First-principles data

Task: estimate the hybrid DFT (HSE06) result for CaYC4 (space group Cmmm) (+2% uniaxial strain along [001]).
Answer: lowest optical-branch frequency at the BZ center (negative for an imaginary mode) 98.05 cm⁻¹

Q: What does DFT (r2SCAN) give for Al3GaN5Y (space group Imm2) (+1.5% biaxial strain in (100), no Poisson relaxation)?
A: The lowest optical-branch frequency at the BZ center (negative for an imaginary mode) is 90.03 cm⁻¹, the ⟨ε∞⟩ is 5.219 and the long-wavelength index of refraction (isotropic average) is 2.285.

Task: estimate the SevenNet-0 (machine-learned potential) result for HfPt2 (space group I4/mmm).
Answer: lowest optical-branch frequency at the BZ center (negative for an imaginary mode) 73.66 cm⁻¹

Task: estimate the DFT (LDA) result for Ag6BMg2 (space group Fm-3m).
Answer: lowest optical-branch frequency at the BZ center (negative for an imaginary mode) 66.30 cm⁻¹

Task: estimate the DFT (PBEsol) result for Cu2La2PSb (space group P-6m2).
Answer: lowest optical-branch frequency at the BZ center (negative for an imaginary mode) 26.45 cm⁻¹, basal-plane resistivity due to electron-phonon scattering at 300 K 73.43 micro-ohm cm, ρph(300 K) along c 213.4 micro-ohm cm, electron-phonon coupling constant λ 0.733 and electronic mean free path ℓ at 300 K 1.877 nm

Task: estimate the AM05 result for W3Rh (space group Pm-3m).
Answer: lowest optical-branch frequency at the BZ center (negative for an imaginary mode) 135.9 cm⁻¹

Q: What does Stillinger-Weber (force field) give for Cd6S2SeTe3 (space group P3m1)?
A: The lowest optical-branch frequency at the BZ center (negative for an imaginary mode) is 30.16 cm⁻¹.

Q: What does hybrid DFT (HSE06) give for CuAgSb (space group P4/nmm)?
A: The lowest optical-branch frequency at the BZ center (negative for an imaginary mode) is 57.88 cm⁻¹.

Q: What does r2SCAN+D3(BJ) give for F4INO (space group I4cm) (under 3 GPa)?
A: The lowest optical-branch frequency at the BZ center (negative for an imaginary mode) is 63.24 cm⁻¹.

Q: What does PET-MAD-S 1.6 (machine-learned potential) give for La2ScZn3 (space group P4/mmm)?
A: The lowest optical-branch frequency at the BZ center (negative for an imaginary mode) is 59.75 cm⁻¹.

Task: estimate the DFT (PBEsol) result for PdSO4 (palladium sulfate) (space group C2/c).
Answer: lowest optical-branch frequency at the BZ center (negative for an imaginary mode) 101.4 cm⁻¹

Task: estimate the PET-OMat-S (machine-learned potential) result for Cd8S3SeTe4 (space group P3m1).
Answer: lowest optical-branch frequency at the BZ center (negative for an imaginary mode) 15.29 cm⁻¹, directionally averaged lattice thermal conductivity κL at 300 K 2.889 W/(m·K), phonon thermal conductivity perpendicular to the c-axis at 300 K 2.989 W/(m·K), c-axis lattice thermal conductivity at 300 K 2.688 W/(m·K) and average lattice thermal conductivity of the isotopically pure crystal at 300 K 2.918 W/(m·K)

Task: estimate the DFT (r2SCAN) result for SiSn (space group Cm).
Answer: lowest optical-branch frequency at the BZ center (negative for an imaginary mode) 51.47 cm⁻¹

Task: estimate the optB88-vdW result for NbPt2 (space group Immm) ((001) biaxial strain, ε = +1.6%).
Answer: lowest optical-branch frequency at the BZ center (negative for an imaginary mode) 95.50 cm⁻¹

Q: What does DFT (PBEsol) give for Ba3Zr2PbO9 (space group P-3m1) (-2.25% biaxial strain in the (0001) plane, other dimensions held)?
A: The lowest optical-branch frequency at the BZ center (negative for an imaginary mode) is -39.88 cm⁻¹, the ⟨ε∞⟩ is 5.019, the long-wavelength index of refraction (isotropic average) is 2.240 and the ne − no is 0.014.

Q: What does DFT (r2SCAN) give for Ge2MgSSe2 (space group P-3m1)?
A: The lowest optical-branch frequency at the BZ center (negative for an imaginary mode) is -72.25 cm⁻¹.

Q: What does DFT (PBEsol) give for stannite copper cadmium tin selenide (space group I-42m) (+4.5% [001] uniaxial strain, lateral dimensions fixed)?
A: The lowest optical-branch frequency at the BZ center (negative for an imaginary mode) is 52.56 cm⁻¹.

Task: estimate the PET-OMat-S (machine-learned potential) result for GeRh8 (space group I4/mmm).
Answer: lowest optical-branch frequency at the BZ center (negative for an imaginary mode) 108.9 cm⁻¹

Task: estimate the DFT (PBEsol) result for AuCuGe2Sr (space group I-4m2) ((001) biaxial strain, ε = +0.75%).
Answer: lowest optical-branch frequency at the BZ center (negative for an imaginary mode) 17.56 cm⁻¹

Task: estimate the DFT (r2SCAN) result for AlAs4BGa2 (space group R3m).
Answer: lowest optical-branch frequency at the BZ center (negative for an imaginary mode) 56.19 cm⁻¹

Q: What does PET-OMat-S+D3(BJ) (machine-learned potential) give for AlO4W (space group C2/m) ((010) biaxial strain, ε = +0.5%) (remark: doubtful)?
A: The lowest optical-branch frequency at the BZ center (negative for an imaginary mode) is 151.2 cm⁻¹.

Q: What does DFT (PBEsol) give for Cu2CdTiS2Se2 (space group C2)?
A: The lowest optical-branch frequency at the BZ center (negative for an imaginary mode) is 50.30 cm⁻¹.

Q: What does DFT (r2SCAN) give for CsCdYF6 (space group P312)?
A: The lowest optical-branch frequency at the BZ center (negative for an imaginary mode) is 55.67 cm⁻¹, the ⟨ε∞⟩ is 1.983, the long-wavelength index of refraction (isotropic average) is 1.408 and the ne − no is -0.043.

Task: estimate the r2SCAN+D3(BJ) result for CsBeBrCl2 (space group Cc).
Answer: lowest optical-branch frequency at the BZ center (negative for an imaginary mode) 35.41 cm⁻¹, ⟨ε∞⟩ 2.683 and long-wavelength index of refraction (isotropic average) 1.638